DFT results

| compound | symmetry | method | remark | result |
|---|---|---|---|---|
| PbSnTe2 | R3m, #160 | HSE06 + SOC | - | σa/τ (undoped, 600 K) 1.5 ×10¹⁸ per Ω m s; σa/τ (undoped, 900 K) 4.6 ×10¹⁸ per Ω m s; ratio of c-axis electrical conductivity to relaxation time at 600 K without doping 1.8 ×10¹⁸ per Ω m s; ratio of c-axis electrical conductivity to relaxation time at 900 K without doping 6.0 ×10¹⁸ per Ω m s |
| Ge2SeS | R3m | r2SCAN + SOC | The undoped crystal's own electrons and holes change the coefficient by 10 μV/K or more up to 10¹⁹ per cm³ at 600 K and up to 10²⁰ at 900 K, and the second set's often at heavier doping and lower temperature too. Those values, of which some even have their sign reversed, hang on the gap, and on giving electrons and holes the same relaxation time. r2SCAN usually makes a gap too narrow. HSE06 gives these bands a gap of 0.64 eV | σ/τ (undoped, 300 K) 0.0024 ×10¹⁸ per Ω m s; σ/τ (undoped, 600 K) 0.24 ×10¹⁸ per Ω m s; σ/τ (undoped, 900 K) 1.4 ×10¹⁸ per Ω m s |
| CuGa2AsS2 | I-4m2, #119 | HSE06 + SOC | - | σ/τ (undoped, 600 K) 5.8e-05 ×10¹⁸ per Ω m s; σ/τ (undoped, 900 K) 0.0048 ×10¹⁸ per Ω m s |
| tetradymite-type Bi2Te2Se | - | HSE06 + SOC | - | σ/τ (undoped, 300 K) 0.023 ×10¹⁸ per Ω m s; σ/τ (undoped, 600 K) 0.68 ×10¹⁸ per Ω m s; σ/τ (undoped, 900 K) 2.5 ×10¹⁸ per Ω m s |
| BeCdSi2P4 | I-4, #82 | r2SCAN + SOC | - | σa/τ (undoped, 900 K) 0.00061 ×10¹⁸ per Ω m s; ratio of c-axis electrical conductivity to relaxation time at 900 K without doping 0.00064 ×10¹⁸ per Ω m s |
| BiSnBS4 | P21, #4 | r2SCAN + SOC | - | largest principal value of the undoped σ/τ tensor at 900 K 0.0017 ×10¹⁸ per Ω m s; second-largest eigenvalue of the σ/τ tensor at zero doping and 900 K 0.0014 ×10¹⁸ per Ω m s; lowest principal conductivity over scattering time at 900 K without doping 0.00043 ×10¹⁸ per Ω m s |
| Sr5Bi2Te2S6 | P-3m1, #164 | r2SCAN + SOC | The undoped crystal's own electrons and holes change the coefficient by 10 μV/K or more up to 10¹⁸ per cm³ at 600 K and up to 10¹⁹ at 900 K, and the second set's often at heavier doping and lower temperature too. Those values, of which some even have their sign reversed, hang on the gap, and on giving electrons and holes the same relaxation time. r2SCAN usually makes a gap too narrow. HSE06 gives these bands a gap of 0.61 eV | σa/τ (undoped, 300 K) 0.00021 ×10¹⁸ per Ω m s; σa/τ (undoped, 600 K) 0.042 ×10¹⁸ per Ω m s; σa/τ (undoped, 900 K) 0.27 ×10¹⁸ per Ω m s |
| TiP-type hafnium phosphide | - | r2SCAN + SOC | The undoped crystal's own electrons and holes change the coefficient by 10 μV/K or more up to 10²¹ per cm³ at 300 K, up to 10²¹ at 600 K and up to 10²¹ at 900 K, and the second set's often at heavier doping and lower temperature too. Those values, of which some even have their sign reversed, hang on the overlap, and on giving electrons and holes the same relaxation time. r2SCAN can close a real gap | σ/τ (undoped, 300 K) 190 ×10¹⁸ per Ω m s; σ/τ (undoped, 600 K) 190 ×10¹⁸ per Ω m s; σ/τ (undoped, 900 K) 200 ×10¹⁸ per Ω m s |
| AgIn5S8 | F-43m | HSE06 + SOC | - | σ/τ (undoped, 600 K) 0.0017 ×10¹⁸ per Ω m s; σ/τ (undoped, 900 K) 0.056 ×10¹⁸ per Ω m s |
| AgInTeSe | I212121 | HSE06 + SOC | - | σ/τ (undoped, 600 K) 0.0012 ×10¹⁸ per Ω m s; σ/τ (undoped, 900 K) 0.032 ×10¹⁸ per Ω m s |
| Sr2GeTe2S2 | P21/m, #11 | r2SCAN + SOC | The undoped crystal's own electrons and holes change the coefficient by 10 μV/K or more up to 10¹⁸ per cm³ at 600 K and up to 10¹⁹ at 900 K, and the second set's often at heavier doping and lower temperature too. Those values hang on the gap, and on giving electrons and holes the same relaxation time. r2SCAN usually makes a gap too narrow. HSE06 gives these bands a gap of 0.99 eV | lowest principal conductivity over scattering time at 300 K without doping 3.9e-06 ×10¹⁸ per Ω m s; lowest principal conductivity over scattering time at 600 K without doping 0.0040 ×10¹⁸ per Ω m s; lowest principal conductivity over scattering time at 900 K without doping 0.049 ×10¹⁸ per Ω m s |
| ordered Ba1.5Sr0.5Ge | Ibam, #72 | r2SCAN + SOC | The undoped crystal's own electrons and holes change the coefficient by 10 μV/K or more up to 10¹⁹ per cm³ at 300 K, up to 10¹⁹ at 600 K and up to 10²⁰ at 900 K, and the second set's often at heavier doping and lower temperature too. Those values, of which some even have their sign reversed, hang on the gap, and on giving electrons and holes the same relaxation time. r2SCAN usually makes a gap too narrow. HSE06 gives these bands a gap of 0.24 eV | σ/τ (undoped, 300 K) 0.18 ×10¹⁸ per Ω m s; σ/τ (undoped, 600 K) 1.1 ×10¹⁸ per Ω m s; σ/τ (undoped, 900 K) 2.6 ×10¹⁸ per Ω m s |
| NbIrGe | Pnma, #62 | r2SCAN + SOC | The undoped crystal's own electrons and holes change the coefficient by 10 μV/K or more up to 10²¹ per cm³ at 300 K, up to 10²¹ at 600 K and up to 10²¹ at 900 K, and the second set's often at heavier doping and lower temperature too. Those values, of which some even have their sign reversed, hang on the overlap, and on giving electrons and holes the same relaxation time | σ/τ (undoped, 300 K) 56 ×10¹⁸ per Ω m s; σ/τ (undoped, 600 K) 57 ×10¹⁸ per Ω m s; σ/τ (undoped, 900 K) 59 ×10¹⁸ per Ω m s |
| AgMgGaSe3 | Cm, #8 | HSE06 + SOC | - | σ/τ (undoped, 900 K) 0.0023 ×10¹⁸ per Ω m s |
| AuAsTe | Pca21, #29 | HSE06 + SOC | - | σ/τ (undoped, 600 K) 0.0083 ×10¹⁸ per Ω m s; σ/τ (undoped, 900 K) 0.16 ×10¹⁸ per Ω m s |
| ordered Ba1.5Sr0.5Si | Pmc21, #26 | HSE06 + SOC | - | σa/τ (undoped, 300 K) 1.6e-05 ×10¹⁸ per Ω m s; σa/τ (undoped, 600 K) 0.014 ×10¹⁸ per Ω m s; σa/τ (undoped, 900 K) 0.18 ×10¹⁸ per Ω m s; σb/τ (undoped, 300 K) 8e-06 ×10¹⁸ per Ω m s; σb/τ (undoped, 600 K) 0.0089 ×10¹⁸ per Ω m s; σb/τ (undoped, 900 K) 0.13 ×10¹⁸ per Ω m s |